monoclinic NaGaH3 (sodium gallium hydride) (space group P2_1/c) was studied in r2SCAN, where its mass loss as H2 in the first decomposition step equals 1.05 %.